| Formula | Symmetry | Functional | Optical dielectric constant (real part, 633 nm) | Im(ε) at 633 nm |
|---|---|---|---|---|
| Sr<sub>2</sub>Ag<sub>3</sub>InSn<sub>4</sub> | P-4m2, #115 | DFT-r2SCAN | 3.9 | 19 |